Computed values

CoZnSe$_{2}$ in P-4m2; rVV10; volume of the conventional unit cell: 87.52 Å³; number of atoms in the cell: 4
InSbTe$_{3}$ in Cmc2$_{1}$; rVV10; volume of the conventional unit cell (Z = 4): 678.5 Å³; volume per atom: 33.93 Å³
EuCaSi$_{4}$ in I-4m2; r2SCAN; volume of the conventional unit cell (Z = 2): 247.1 Å³; volume per atom: 20.59 Å³
L12 Ni$_{3}$Cr; r2SCAN; volume of the conventional unit cell: 43.90 Å³; number of atoms in the cell: 4
Ru$_{5}$V$_{6}$Ta in Immm; r2SCAN; volume of the conventional unit cell (Z = 2): 328.1 Å³
HgCdSeTe in R3m; MACE-MPA-0 (machine-learned potential); volume of the conventional unit cell (hexagonal axes): 403.1 Å³; number of formula units Z: 3
AgI in F-43m; PBE; volume of the conventional unit cell: 290.7 Å³; number of atoms in the cell: 8
W$_{3}$S$_{8}$O in Cmmm; HSE06; volume of the conventional unit cell (Z = 2): 624.4 Å³
Ba2Lu2Se5 in Ima2; SevenNet-0 (machine-learned potential); volume of the conventional unit cell (36 atoms): 1214 Å³; volume per atom: 33.72 Å³
Mn2CrSe6 in C2/m; r2SCAN+rVV10; volume of the conventional unit cell: 383.0 Å³; number of atoms in the cell: 18; volume per atom: 21.28 Å³
SrMnGe2O6 in C2/c; r2SCAN+U+rVV10; volume of the conventional unit cell: 516.8 Å³; number of formula units Z: 4
V$_{2}$ZnN$_{4}$ in Fd-3m; LDA; volume of the conventional unit cell: 543.2 Å³; number of formula units Z: 8